* monoclinic Nb2SiTe4 (P21/c, no. 14): r²SCAN+rVV10 shear modulus 27.9 GPa, Young's modulus 68.2 GPa, Poisson ratio 0.22, density 6.65 g/cm³, hydrostatic bulk modulus 30.6 GPa, universal anisotropy index 5.3
* monoclinic Cr2OSe (P21/m, no. 11): r2SCAN meta-GGA shear modulus 25.2 GPa, Young's modulus 69.1 GPa, Poisson ratio 0.37, density 5.39 g/cm³, hydrostatic bulk modulus 82.0 GPa, universal anisotropy index 4.5
* tetragonal CuHg2GaS4 (I-4, no. 82): r2SCAN meta-GGA shear modulus 24 GPa, Young's modulus 65 GPa
* orthorhombic SrMgGe3 (Cmcm, no. 63): r2SCAN meta-GGA shear modulus 24.0 GPa, Young's modulus 62.0 GPa, Poisson ratio 0.29, density 4.67 g/cm³, hydrostatic bulk modulus 49.3 GPa, universal anisotropy index 0.68